Computed values

* Ag2CuAsSe4 (space group I-4, tetragonal), temperature: 300: Boltzmann equation in the hybrid HSE06 average phonon linewidth-to-frequency ratio at room temperature from the Boltzmann transport equation with HSE06 9.40 %
* CuPd3O4 (space group Pmna), temperature: 300: Boltzmann equation in the hybrid HSE06 average phonon linewidth-to-frequency ratio at room temperature from the Boltzmann transport equation with HSE06 0.40 %, coherence (tunnelling) conductivity normalised to total κL at room temperature (HSE06 + BTE) 0.42 %